1. BaCoIrO6 [P312]: r2SCAN+U electron mass (in the ab plane) 1.9 m_e, electron mass (along c) 6.4 m_e
2. In5Bi [#155]: r2SCAN states at Fermi level with spin-orbit coupling 0.48 per eV per atom
3. ScZr2Ag [#51]: r2SCAN shear modulus 32.1 GPa, Young's modulus 86.0 GPa, Poisson ratio 0.34, density 6.38 g/cm³, hydrostatic bulk modulus 88.9 GPa, universal anisotropy index 0.79
4. alpha-Sm [#166]: r2SCAN plasma frequency 3.50 eV, rms Fermi velocity 3.89 ×10⁵ m/s, resistivity times mean free path 16.4 ×10⁻¹⁶ Ω m², lowest plasma frequency 3.47 eV, highest plasma frequency 3.55 eV, resistivity times mean free path along best axis 14.6 ×10⁻¹⁶ Ω m²
5. CaMg [#62]: AM05 density of states within about 0.2 eV of the Fermi level 0.717 states/eV per atom
6. AlTiNbO6 [#102]: r2SCAN distance to the next valence band 0.30 eV
7. NiCr2SnO6 [R3]: r2SCAN formation energy -1.97 eV per atom
8. RhAuZn2 [#123]: r2SCAN states at the Fermi level 0.17 per eV per atom